Simulation summary

Q: What does r2SCAN+rVV10 give for the barium calcium sulfide BaCaS₂ (P4/nmm)?
A: The electron effective mass for density of states calculations is 0.71 m₀, the effective density of states at the conduction band edge at room temperature is 1.5e+19 cm⁻³, the splitting between the lowest and second-lowest conduction bands is 0.49 eV, the hole effective mass is 1.0 m₀, the valence band DOS mass is 2.3 m₀ and the valence band effective density of states Nv at room temperature is 8.9e+19 cm⁻³.

Q: What does PET-OMat-S (machine-learned potential) give for Sc₂Se₂Te (Immm) (biaxially strained by +0.5% in the (100) plane)?
A: The atomic volume is 27 Å³ per atom.

Q: What does r2SCAN give for CaCuAl4 (Cmcm)?
A: The reflectivity (450 nm) is 67 %, the reflectivity (550 nm) is 65 %, the reflectivity (633 nm) is 63 % and the reflectivity (650 nm) is 63 %.

Q: What does r2SCAN+U give for Cs3VOF5 (I4mm)?
A: The magnitude of the O quadrupole coupling constant is 1.59 MHz and the highest-frequency O NQR line is 0.478 MHz.

Task: estimate the PET-MAD-S 1.6 (machine-learned potential) result for HfZrZnAg intermetallic (P4mm) (remark: doubtful: it relaxed to a cell whose proportions differ from the given one's by over 8%).
Answer: lowest q = 0 optical phonon frequency ν_opt (minus sign if imaginary) 105.9 1/cm

Q: What does r2SCAN give for FePS (Pmn21)?
A: The CIELAB lightness is 72, the a* coordinate in CIELAB color space is -2, the CIE b* is -3 and the CIELAB chroma is 4.

Task: estimate the r2SCAN result for BaY4In5 (P4/mmm).
Answer: bulk modulus B0 51 GPa

Task: estimate the r2SCAN shifted to the HSE06 gap with spin–orbit coupling result for Ca₅Po₄Se (Immm).
Answer: calculated blueshift of the absorption onset from the bandgap 1.07 eV, direct absorption onset at α = 10 μm⁻¹ 2.73 eV, α at 589 nm (direct transitions only) 0.18 per μm and η_max of an ideal 0.5 μm thick solar cell (direct transitions only) 8.7 %